Computed values

Task: estimate the PBE result for TmPr4Fe10As10 [I4/m].
Answer: unit cell volume 831.0 Å³ and number of formula units Z 2

Task: estimate the PET-OMat-S (machine-learned potential) result for ScPdCu [Cmcm].
Answer: unit cell volume (Z = 4) 199.5 Å³

Q: What does r²SCAN give for Y2Ir3Al9 [Cmcm]?
A: The unit-cell volume is 927.4 Å³ and the number of formula units Z is 4.

Task: estimate the SevenNet-l3i5 (machine-learned potential) result for Sc2Fe17C3 [R-3m].
Answer: cell volume V (hexagonal axes, Z = 3) 770.1 Å³